Within r2SCAN+DMFT at 600 K with a fixed double counting, B4Co21Nd5 (P6/mmm) is found to have a resistivity change with the assumed scattering rate scaled by 0.1 of 25 % and a paramagnetic-state electron thermal conductivity at 600 K from dynamical mean-field theory of 15.7 W/mK.